crystal  symmetry  functional  energy above hull [meV/atom]  density [g/cm³]
Co₂CaCsCl₈  P1̄  r2SCAN+U+rVV10  78  2.92